Simulation summary

NiCaSi₂ (No. 63) / r2SCAN / reflectance at 450 nm 37 % / reflectance at 550 nm 39 % / reflectance at 633 nm 44 % / reflectance at 650 nm 45 %
Fe₂LaGeSi (No. 107) / r2SCAN / reflectance at 450 nm 41 % / reflectance at 550 nm 47 % / reflectance at 633 nm 45 % / reflectance at 650 nm 46 %
Ag₂PdMg₅ (No. 55) / r2SCAN / reflectance at 450 nm 73 % / reflectance at 550 nm 79 % / reflectance at 633 nm 82 % / reflectance at 650 nm 82 %
Zr₂BaS₄ (No. 63) / r2SCAN / reflectance at 450 nm 21 % / reflectance at 550 nm 24 % / reflectance at 633 nm 30 % / reflectance at 650 nm 28 %
AmCsSe₂ (No. 166) / r2SCAN+rVV10 / reflectance at 450 nm 16 % / reflectance at 550 nm 21 % / reflectance at 633 nm 20 % / reflectance at 650 nm 20 %
Tl3YSn2Se6 (C2/m) / r2SCAN+rVV10 / reflectance at 450 nm 37 % / reflectance at 550 nm 34 % / reflectance at 633 nm 35 % / reflectance at 650 nm 34 %
Pd2Cu2Au7 (Immm) / r2SCAN / reflectance at 450 nm 52 % / reflectance at 550 nm 58 % / reflectance at 633 nm 60 % / reflectance at 650 nm 61 %
Al₅Sr₄ (No. 194) / r2SCAN / reflectance at 450 nm 49 % / reflectance at 550 nm 55 % / reflectance at 633 nm 55 % / reflectance at 650 nm 54 %
PtCu4Zn5 (P4/mmm) / r2SCAN / reflectance at 450 nm 35 % / reflectance at 550 nm 78 % / reflectance at 633 nm 85 % / reflectance at 650 nm 85 %
BaPt2Si4 (I4/mmm) / r2SCAN / reflectance at 450 nm 50 % / reflectance at 550 nm 61 % / reflectance at 633 nm 62 % / reflectance at 650 nm 62 %
Rh₃Ni₃Ti₂ (No. 47) / r2SCAN / reflectance at 450 nm 68 % / reflectance at 550 nm 67 % / reflectance at 633 nm 65 % / reflectance at 650 nm 65 %
HfPdAl2 (Cmcm) / r2SCAN / reflectance at 450 nm 50 % / reflectance at 550 nm 56 % / reflectance at 633 nm 55 % / reflectance at 650 nm 56 %
ordered In₀.₅Al₀.₅Se (No. 140) / r2SCAN+rVV10 / reflectance at 450 nm 30 % / reflectance at 550 nm 28 % / reflectance at 633 nm 27 % / reflectance at 650 nm 27 %
ZnSc₂C (No. 194) / r2SCAN / reflectance at 450 nm 47 % / reflectance at 550 nm 45 % / reflectance at 633 nm 40 % / reflectance at 650 nm 41 %
Zr₆P₅ (No. 12) / r2SCAN / reflectance at 450 nm 42 % / reflectance at 550 nm 55 % / reflectance at 633 nm 58 % / reflectance at 650 nm 59 %
Al₂MoV₅ (No. 139) / r2SCAN / reflectance at 450 nm 55 % / reflectance at 550 nm 56 % / reflectance at 633 nm 64 % / reflectance at 650 nm 63 %
Bi₂HgSr₂ (No. 36) / r2SCAN+rVV10 / reflectance at 450 nm 46 % / reflectance at 550 nm 48 % / reflectance at 633 nm 46 % / reflectance at 650 nm 45 %
LaMo2B6 (Immm) / r2SCAN / reflectance at 450 nm 44 % / reflectance at 550 nm 50 % / reflectance at 633 nm 54 % / reflectance at 650 nm 56 %
BiCaBa (No. 129) / r2SCAN+rVV10 / reflectance at 450 nm 39 % / reflectance at 550 nm 34 % / reflectance at 633 nm 30 % / reflectance at 650 nm 30 %
Nb3V2Mo3 (Immm) / r2SCAN / reflectance at 450 nm 56 % / reflectance at 550 nm 60 % / reflectance at 633 nm 63 % / reflectance at 650 nm 63 %
AlAg₃Ca₄ (No. 25) / r2SCAN / reflectance at 450 nm 63 % / reflectance at 550 nm 70 % / reflectance at 633 nm 68 % / reflectance at 650 nm 69 %
Sc₄CSe₂S (No. 10) / r2SCAN / reflectance at 450 nm 30 % / reflectance at 550 nm 29 % / reflectance at 633 nm 26 % / reflectance at 650 nm 26 %
Zn₃CoSr (No. 221) / r2SCAN / reflectance at 450 nm 39 % / reflectance at 550 nm 49 % / reflectance at 633 nm 55 % / reflectance at 650 nm 54 %
ZnPdRhCa₂ (No. 44) / r2SCAN / reflectance at 450 nm 45 % / reflectance at 550 nm 47 % / reflectance at 633 nm 51 % / reflectance at 650 nm 51 %